First-principles data

[r²SCAN+rVV10 with HSE06 band edges] I4/mmm Ba2ZrO4(001) on P63/mmc MoTe2(0001): valence band offset of Ba₂ZrO₄ with respect to MoTe₂ = -0.439 eV, conduction band offset of Ba₂ZrO₄ with respect to MoTe₂ = 2.96 eV
[r²SCAN+rVV10] caesium thorate (Cs₂ThO₃) [C2/m, monoclinic]: volume per atom = 22.0 Å³/atom
[DFT-r2SCAN] Sc₆P₅Cl [C2/m, monoclinic]: reflectance at 450 nm = 37 %, reflectance at 550 nm = 35 %, reflectance at 633 nm = 33 %, reflectance at 650 nm = 32 %
[r²SCAN+rVV10] matlockite-type neodymium oxide chloride: formation energy with respect to competing phases = -203 meV atom⁻¹